At the r²SCAN level, the (112) surface of OsPt3Si2 [P-4m2] shows a work function of 5.12 eV.

At the r²SCAN level, the (103) facet of Ta$_2$TiC$_3$ [Immm] shows a work function of 3.55 eV.

According to r²SCAN, the (110) surface of Ge7Si25 [P1] (ending in Ge4Si4 over Ge2Si6) has a work function of 5.10 eV.

At the r²SCAN level, the (101) surface of Ti4VRh3 [I4/mmm] (ending in half a plane of Rh over Ti and V) shows a work function of 4.15 eV.

At the r²SCAN level, the (10$\bar{1}$0) facet of FeZr$_6$Sb$_2$ [P$\bar{6}$2m] (outermost layer Zr, subsurface Sb) shows a work function of 3.73 eV.

At the r²SCAN level, the (110) facet of Pt$_2$Pd$_4$La$_2$B [I4/mmm] (outermost layer Pd, subsurface 2 La) shows a work function of 3.16 eV.

According to r²SCAN, the (111) facet of AlRhRuZr [F$\bar{4}$3m] (outermost layer a half layer of Rh, subsurface Al) has a work function of 4.75 eV.

At the PBEsol level, the (11-20) surface of Mn2ZnC [R3m] (7.0 Å film) shows a work function of 4.23 eV.